- CGd2N2O2 (P-3m1): TASK (remark: other calculations of this phase find no net moment) total spin moment per formula unit 14.0 μB
- copper(I) vanadate (I-42m): DFT (r2SCAN) magnetic moment per formula unit 0.00 μB
- CrSbSr (Pnma): DFT (r2SCAN) magnetic moment per formula unit 0.00 μB
- BaMn3O4 (Cmmm): EV93 (remark: doubtful; another spin order may be lower) net moment 10.70 μB/formula unit
- Nb4Te4V (P2/m): DFT (r2SCAN) total magnetic moment 0.00 μB per formula unit
- Al2Co3V (P4/mmm): DFT (PBEsol) (remark: other calculations of this phase find no net moment) total magnetic moment 2.12 μB per formula unit
- Heusler Co2FeSi: DFT (PBEsol) total magnetic moment 5.27 μB per formula unit
- GeS2Sn (Pmc21): DFT (r2SCAN) net moment 0.00 μB/formula unit
- FeNbF6 (Fm-3m): LDA+U total magnetic moment 3.00 μB per formula unit
- Sc5Pd4Pt5ZnSn4 (Imm2): DFT (r2SCAN) net moment m per formula unit 0.00 Bohr magnetons
- CeZrMoO6 (P42nm): r2SCAN+U total moment μ_tot 2.00 μB per formula unit
- ZrCrGe (P-62m): hybrid DFT (HSE06) net moment m per formula unit 2.24 Bohr magnetons
- CdGd2In2LaMg3 (Amm2): DFT (r2SCAN) magnetic moment 0.00 μB/formula unit
- Ba3InN (Pm-3m): DFT (r2SCAN) magnetic moment per formula unit 0.00 μB
- CHf5N4 (R-3m): DFT (r2SCAN) magnetic moment per formula unit 0.00 μB
- AgCoCu2 (C2/m): DFT (PBEsol) (remark: another spin order may be lower) total spin moment 1.56 μB per formula unit
- Ge5SSe4 (C2/m): r2SCAN+rVV10 total moment μ_tot 0.00 μB per formula unit
- NiS5Zn4 (C2): DFT (r2SCAN) total magnetic moment per formula unit 0.00 μB
- Ca2Cu2Sr (Cmc21): DFT (r2SCAN) magnetic moment 0.00 μB per formula unit
- In2Se4Sr (Pnma): r2SCAN+rVV10 net moment m per formula unit 0.00 Bohr magnetons
- YCdSn (I4/mmm): DFT (r2SCAN) total moment μ_tot 0.00 μB per formula unit
- Bi16Mg18Na18RhSn (P4mm): r2SCAN+rVV10 magnetic moment 0.00 μB per formula unit
- As2CaGe2S2 (P-3m1): r2SCAN+rVV10 net magnetic moment 0.00 μB per formula unit
- L12 Ir3Zr (Pm-3m): DFT (r2SCAN) net moment m per formula unit 0.00 Bohr magnetons